crystal; space group; case; method; remark; result
CuY₂B₄O₁₀; #14; T/K = 600; r2SCAN; -; "a-axis phonon thermal conductivity κph 4.0 W m-1 K-1; b-axis lattice thermal conductivity 4.2 W m-1 K-1; lattice thermal conductivity along the c axis 5.5 W m-1 K-1"
Bi₂O₆S; #15; -; GW (G₀W₀@r²SCAN); -; "theoretical Eg^dir 4.73 eV; QP weight at the VBM 0.79; renormalisation factor Z at the conduction-band minimum 0.83; theoretical band gap including spin-orbit coupling 3.95 eV; theoretical direct band gap with SOC 4.35 eV"
Zn₂LaPN₄; #121; electrons in the conduction band; r²SCAN with spin–orbit coupling; -; "thermopower at 300 K for a doping level of 1e+18 cm⁻³ -353 uV/K; thermopower at 300 K for a doping level of 1e+19 cm⁻³ -169 uV/K; thermopower at 300 K for a doping level of 1e+20 cm⁻³ -49 uV/K"
CaAl2Se4; Cccm; at 600 K; r²SCAN+rVV10; -; "κL ∥ a (within one 100 nm grain) 1.7 W m-1 K-1; b-axis lattice thermal conductivity of a single 100 nm grain 0.72 W m-1 K-1; intragranular κ_lat along the c axis (grain size 100 nm) 0.71 W m-1 K-1"
NbSe₂Br₂; #12; -; r²SCAN with spin–orbit coupling; The undoped crystal's own electrons and holes change the coefficient by 10 μV/K or more up to 10¹⁹ per cm³ at 900 K, and the second set's often at heavier doping and lower temperature too. Those values, of which some even have their sign reversed, hang on the gap, and on giving electrons and holes the same relaxation time. r2SCAN usually makes a gap too narrow. HSE06 gives these bands a gap of 1.73 eV; "thermopower of the undoped material at 600 K assuming DOS-proportional scattering -370 uV/K; thermopower of the undoped material at 900 K assuming DOS-proportional scattering -385 uV/K"
Mo₃Ni₂O₈; #186; -; PBEsol; doubtful: a label or description may not fit the structure that was computed; enthalpy of formation -1.59 eV per atom
B₄₂C₄₁Si₁₀H₇ glass (2.721 g/cc); -; -; r²SCAN+rVV10; "a learned potential made the glass; the glass is under strong stress"; P 12.4 GPa
NiZr₆P₂; #189; -; r2SCAN; -; "shear modulus G 74.5 GPa; modulus of elasticity 189 GPa; Poisson ratio (ν) 0.27; mass per unit volume 6.60 g/cm3; bulk modulus 135 GPa; universal anisotropy index A^U 0.06"
CsAlSbH; R3m; -; r²SCAN+rVV10; -; CBM effective mass 0.43 m_0
PdRhNi₆; #123; -; r2SCAN; -; "ρλ figure of merit along the worst transport axis 7.93 ×10⁻¹⁶ Ω m²; current spin polarisation P 39 %"
lanthanum dititanate (La₂Ti₂O₇); #4; ruthenium-on-titanium substitution (Ru_Ti); r²SCAN, against HSE06's band edges; -; "EC − ED 1.98 eV; acceptor CTL w.r.t. VBM 3.00 eV; depth of the deepest CTL from the closest band edge 1.98 eV"
RbLuS₂O₈; #13; T/K = 300; r2SCAN; -; "a-axis phonon thermal conductivity κph 0.88 W m-1 K-1; b-axis lattice thermal conductivity 1.7 W m-1 K-1; lattice thermal conductivity along the c axis 1.5 W m-1 K-1"
LuNbO₄(010) with an YF₃(101) overlayer; -; -; r²SCAN+rVV10; -; "work of interfacial separation 0.85 J/m^2; shortest interatomic distance across the interface 2.15 Å; interfacial dipole 0.26 eV"
CdSO₄·H₂O; #14; oxygen vacancy (V_O), Wyckoff 4e, fractional coordinates (0.28, 0.1, 0.23), defect formation energy minimized over allowed chemical potentials; r²SCAN with HSE06 band edges; further charges may be stable; formation energy (EF = Eg/2) 2.09 eV
RuBi₂O₅; #14; -; r2SCAN; has imaginary modes; most negative phonon frequency -83 cm-1
Sn₂PuSb; #123; Sb-121 Moessbauer spectrometry; r²SCAN+rVV10; -; "δ(Sb) relative to InSb -1.38 mm/s; Sb Mössbauer quadrupole coupling constant e²qQ -12.73 mm/s; main component Vzz of the EFG tensor at Sb 29.0 ×10²¹ V/m²; EFG asymmetry (Sb) 0.01"
Au₂CdO₄; #88; -; HSE06; -; "theoretical Eg^dir 2.97 eV; theoretical band gap including spin-orbit coupling 2.98 eV; theoretical direct band gap with SOC 2.98 eV"
TaTiC₂; #166; -; PBEsol with spin–orbit coupling; -; energy of the highest-frequency phonon mode 90 meV
Sr5Ta4O15; P-3c1; at 600 K; r2SCAN; -; "κL ∥ a (within one 100 nm grain) 1.9 W m-1 K-1; b-axis lattice thermal conductivity of a single 100 nm grain 1.9 W m-1 K-1; intragranular κ_lat along the c axis (grain size 100 nm) 1.5 W m-1 K-1"
P31c Si3N4(10-10) on Fm-3m CeO2(110); -; -; r²SCAN+rVV10; -; "work of interfacial separation 2.53 J/m^2; shortest interatomic distance across the interface 1.61 Å; interfacial dipole 2.17 eV"
YLaO₂Te; #107; electrons in the conduction band; HSE06 with spin–orbit coupling; -; "thermopower at 300 K for a doping level of 1e+18 cm⁻³ -676 uV/K; thermopower at 300 K for a doping level of 1e+19 cm⁻³ -478 uV/K; thermopower at 300 K for a doping level of 1e+20 cm⁻³ -278 uV/K; thermopower at 300 K for a doping level of 1e+21 cm⁻³ -80 uV/K"
crystalline Ru3Ni on amorphous ZrO2 with 2 O/nm² between them; -; -; r2SCAN; a learned potential made the glass; work function of the metal surface exposed by separating the interface 5.551 eV
AlGa₇O₁₂; #2; hole trapped by its own lattice distortion; r2SCAN; -; "trapping energy E_trap 0.63 eV; level position above the VBM 1.80 eV; strain energy of the distorted lattice 1.17 eV"
(001) Si₂Se surface; #59; -; r²SCAN+rVV10; -; WF 4.78 eV
C₁₂H₁₆N₃O₂; #15; -; r²SCAN+rVV10; -; μ_O 0.18 μ_B
ZrGe₂O₆; #162; -; HSEsol; -; enthalpy of formation -2.42 eV per atom
C₁₄H₁₄B₂N₂O₁₂Pt; #2; -; HSE06+D3(BJ); -; theoretical band-gap energy 3.04 eV
Ge₆S₃Se₂Te; #12; -; PBEsol; -; compression modulus 47 GPa
La₄PSe₃; #139; -; r²SCAN+rVV10; -; average volume per atom 27.9 Å³/atom
In₃PtRhRuZr₃; #174; -; LDA; -; compression modulus 159 GPa
Ni₃P₃O₁₁; #14; -; r²SCAN+U; -; "mean free path at which the normalized cumulative κph reaches 0.5 at 300 K in r²SCAN+U BTE calculations 42.9 nm; Γ_4ph/Γ_total of heat-carrying phonons at 300 K (r2SCAN+U, BTE) 4.6 %"
Np₂K₅F₁₂; #12; -; r2SCAN; -; "Np spin moment magnitude (with SOC) 2.90 μ_B; net spin moment μS from a spin-orbit calculation 6.74 μB per formula unit"